Calculated properties

Crystal, Symmetry, Functional, Vibrational contribution to the entropy at 50 K [J/(mol K)], Vibrational contribution to the entropy at 100 K [J/(mol K)], Vibrational contribution to the entropy at 200 K [J/(mol K)], Vibrational contribution to the entropy at 298 K [J/(mol K)], Vibrational contribution to the entropy at 600 K [J/(mol K)], Vibrational contribution to the entropy at 1000 K [J/(mol K)]
Y3ONS2, C2/m, r²SCAN, 10.5, 43.4, 114.1, 169.4, 281.4, 368.2
KTlHgSnTe4, I222, r2SCAN+rVV10, 104.0, 208.8, 336.0, 412.8, 551.2, 652.8
Al2BiP, I-42d, r2SCAN+rVV10, 16.0, 40.0, 83.2, 116.0, 181.2, 230.8
Ba3BiO3Cl3, Pnma, r2SCAN+rVV10, 55, 141, 268, 355, 520, 646
SrCa2Te3, Immm, r2SCAN+rVV10, 37.8, 103.8, 194.4, 251.4, 354.6, 430.8
Gd2NCl3, Pbcn, r²SCAN, 24.0, 71.4, 145.8, 197.4, 296.4, 371.4
AuTiF6, P-1, r2SCAN+U+rVV10, 29.6, 76.0, 156.8, 219.2, 344.8, 444.0
K2AgP, Cmcm, r2SCAN+rVV10, 24.4, 65.6, 123.6, 160.8, 229.2, 279.6